DFT results

Compound & Symmetry & Functional & Result \\
\hline
tetragonal Sr2TiRuO6 (strontium titanium ruthenium oxide) & I4/m & GGA-PBE & conventional cell volume (20 atoms) 246.0 Å³ \\
tetragonal Mn2Ni3P3 (manganese nickel phosphide) & I4/mmm & r2SCAN+rVV10 & unit-cell volume 409.3 Å³; number of formula units Z 4 \\
rhombohedral CrSiTe3 & R-3 & r²SCAN & cell volume V (hexagonal axes) 882.6 Å³; number of formula units Z 6 \\
trigonal In2GaNSb2 & P3m1 & GGA-PBEsol & volume of the conventional unit cell 153.6 Å³; number of formula units Z 1 \\
monoclinic Li2ZnSnS4 (lithium zinc tin sulfide) & C2/m & r2SCAN+rVV10 & cell volume V (32 atoms) 696.6 Å³ \\
BaPbSr2Hf2S8 & Amm2 & GGA-PBEsol & volume of the conventional unit cell 713.1 Å³; number of atoms in the cell 28 \\
orthorhombic intermetallic Ru5Pt2 & Immm & GGA-PBEsol & unit cell volume 193.5 Å³; number of formula units Z 2 \\
beta1-Cu3Al & Fm-3m & PET-OMat-S (machine-learned potential) & cell volume V 198.2 Å³; number of formula units Z 4; volume per atom 12.39 Å³ \\